Simulation summary

CoIrAl₂ [P4/mmm] | PET-OMat-S (machine-learned potential) | cell volume: 51.18 Å³ | number of formula units Z: 1
Hf₂MnAu [P4/mmm] | HSE06 hybrid DFT | cell volume V (4 atoms): 70.64 Å³ | volume per atom: 17.66 Å³
AgIrO3 [Fd-3m] | r2SCAN meta-GGA | conventional cell volume (80 atoms): 1019 Å³
Ba₂TlTaO₆ [Fm3̄m] | DFT (PBEsol) | unit-cell volume: 591.8 Å³ | number of formula units Z: 4
YC [Pnma] | r2SCAN meta-GGA | unit cell volume (16 atoms): 253.1 Å³
CaPbZr₂O₆ [P1] | r2SCANh | unit-cell volume: 548.8 Å³ | number of atoms in the cell: 40
Na2RuZnC6N6 [Fm-3m] | MACE-MPA-0 (machine-learned potential) | cell volume V: 1209 Å³ | number of atoms in the cell: 64
ordered Hf₀.₂Zr₀.₇Ti₀.₁Zn [I4mm] | r2SCAN meta-GGA | volume of the conventional unit cell: 716.1 Å³ | number of atoms in the cell: 40
α-WB | HSE06 hybrid DFT | unit cell volume (Z = 8): 164.2 Å³
Ge₃Si₂C [I4̄m2] | SevenNet-l3i5 (machine-learned potential) | unit-cell volume (Z = 2): 221.6 Å³
Gd5Pb3 [P63/mcm] | r2SCAN meta-GGA | cell volume (16 atoms): 489.0 Å³ | volume per atom: 30.56 Å³
Ta₂WMoSi₈ [Cmm2] | r2SCAN meta-GGA | unit cell volume: 335.0 Å³ | number of formula units Z: 2 | volume per atom: 13.96 Å³
Ag2CuInS4 [Ama2] | PET-OMat-S (machine-learned potential) | cell volume (Z = 4): 718.2 Å³ | volume per atom: 22.45 Å³
Mg₄HgTe₅ [R3̄m] | r2SCAN meta-GGA | cell volume V (hexagonal axes): 805.9 Å³ | number of formula units Z: 3
Mn₃Si [Pm3̄n] | HISS (remark: doubtful) | unit-cell volume: 128.1 Å³ | number of formula units Z: 2 | volume per atom: 16.02 Å³
Hg4TeS3 [P-43m] | PET-OMat-S+D3(BJ) (machine-learned potential) | volume of the unit cell: 225.2 Å³ | number of formula units Z: 1 | volume per atom: 28.15 Å³